Calculated properties

formula, symmetry, observed, functional, energy of formation [eV per atom]
cubic scandium ruthenium carbide (ScRu3C), Pm-3m, -, r2SCAN, -0.30
tetragonal potassium titanium manganese arsenide (K4TiMn2As4), I-42m, -, r2SCAN+rVV10, -0.70
tetragonal bismuthyl bromide, P4/nmm, "formation enthalpy -297 kJ/mol, or -1.03 eV/atom", vdW-DF3-opt2, -1.24
AcOBr, P4/nmm, -, PBEsol, -3.03
tetragonal intermetallic LaZn2Al2, I4/mmm, -, PBEsol, -0.45
monoclinic (C2H8N)2(Br2)Cl2, C2/m, -, r2SCAN+rVV10, -0.35
Cs3RhClF5, Cm, -, r2SCAN+rVV10, -2.50
orthorhombic disodium metasilicate, Cmc2_1, formation enthalpy -372.2 kcal/mol (298 K), r2SCANh, -2.57